Computed values

Calculations on Pd4AgBi (space group C2/m) with r²SCAN yield a silver electric field gradient (Vzz) of 7.31 ×10²¹ V/m², an asymmetry parameter of the electric field gradient at Ag of 0.34, a bismuth electric field gradient (Vzz) of 18.1 ×10²¹ V/m², an asymmetry parameter of the electric field gradient at Bi of 0.37, an absolute value of the nuclear quadrupole coupling constant of bismuth of 185 MHz and a highest-frequency Bi NQR line of 30.4 MHz.
With r²SCAN, we obtain for tetragonal Ba₂MgAg₃In₄ (space group No. 115) a barium electric field gradient (Vzz) of 3.77 ×10²¹ V/m², an asymmetry parameter of the electric field gradient at Ba of 0.17, an absolute value of the nuclear quadrupole coupling constant of barium of 21.5 MHz, a highest-frequency Ba NQR line of 10.8 MHz, a magnesium electric field gradient (Vzz) of -0.51 ×10²¹ V/m² and an asymmetry parameter of the electric field gradient at Mg of 0.00.
With r²SCAN+U, we obtain for triclinic CaMn₂(P₂O₇)₂ (space group No. 1) a calcium electric field gradient (Vzz) of -1.07 ×10²¹ V/m², an asymmetry parameter of the electric field gradient at Ca of 0.05, an absolute value of the nuclear quadrupole coupling constant of calcium of 1.06 MHz and a highest-frequency Ca NQR line of 0.227 MHz.
Calculations on C8H2O4Br4 (space group C2/m) with r²SCAN+rVV10 yield a hydrogen electric field gradient (Vzz) of 2.24 ×10²¹ V/m², an asymmetry parameter of the electric field gradient at H of 0.14, an absolute value of the nuclear quadrupole coupling constant of hydrogen of 0.155 MHz, a highest-frequency H NQR line of 0.122 MHz, a bromine electric field gradient (Vzz) of 81.6 ×10²¹ V/m² and an asymmetry parameter of the electric field gradient at Br of 0.11.